Computed values

NiAlF6 (#12) | r2SCAN+rVV10 | crystallographic density Dx 3.861 g/cm³ | mean distance to the closest neighbouring atom 1.797 Å | lattice constant a 4.644 Å | c-axis lattice parameter 4.647 Å | lattice parameter β (conventional cell) 106.0 ° | avg. NN distance at the Ni site (6 neighbors) 1.870 Å